DFT results

Q: What does r2SCAN+rVV10 give for CuGa2Cl8 [P21/c]?
A: The magnetic moment is 0.09 μ_B/atom.

Task: estimate the rVV10 result for zircon GdVO4 (remark: in its own antiferromagnetic order).
Answer: magnetic moment 0.00 μ_B/atom